With r²SCAN, we obtain for La$_3$CoGa$_{10}$ in Pmmm, no. 47 a mean net atomic charge of La from Bader analysis of 1.43 e, a mean net atomic charge of Co from Bader analysis of -0.53 e and a mean net atomic charge of Ga from Bader analysis of -0.38 e.
With r²SCAN, we obtain for Ca$_2$NiZn$_3$Ga$_4$ in P$\bar{4}$m2, no. 115 a mean net atomic charge of Ca from Bader analysis of 1.40 e, a mean net atomic charge of Ni from Bader analysis of -0.50 e, a mean net atomic charge of Zn from Bader analysis of -0.33 e and a mean net atomic charge of Ga from Bader analysis of -0.33 e.
Calculations on Ba$_4$Zn$_3$ in R$\bar{3}$m, no. 166 with r²SCAN yield a mean net atomic charge of Ba from Bader analysis of 0.97 e and a mean net atomic charge of Zn from Bader analysis of -1.30 e.
Calculations on Ta$_3$IrN in Cmcm, no. 63 with r²SCAN yield a mean net atomic charge of Ta from Bader analysis of 1.30 e, a mean net atomic charge of Ir from Bader analysis of -1.99 e and a mean net atomic charge of N from Bader analysis of -1.91 e.
Calculations on CaMgCuAl in C2/m, no. 12 with r²SCAN yield a mean net atomic charge of Ca from Bader analysis of 1.31 e, a mean net atomic charge of Mg from Bader analysis of 0.64 e, a mean net atomic charge of Cu from Bader analysis of -1.81 e and a mean net atomic charge of Al from Bader analysis of -0.15 e.
With r2SCAN+rVV10, we obtain for La$_5$Ge$_2$Te$_2$ in Cmce, no. 64 a mean net atomic charge of La from Bader analysis of 1.31 e, a mean net atomic charge of Ge from Bader analysis of -1.81 e and a mean net atomic charge of Te from Bader analysis of -1.45 e.
Calculations on eta-carbide-type Ti$_4$Ir$_2$O with r²SCAN yield a mean net atomic charge of Ti from Bader analysis of 1.48 e, a mean net atomic charge of Ir from Bader analysis of -2.23 e and a mean net atomic charge of O from Bader analysis of -1.44 e.
Calculations on Ca$_2$PdAl$_{12}$ in P4/nbm, no. 125 with r²SCAN yield a mean net atomic charge of Ca from Bader analysis of 1.34 e.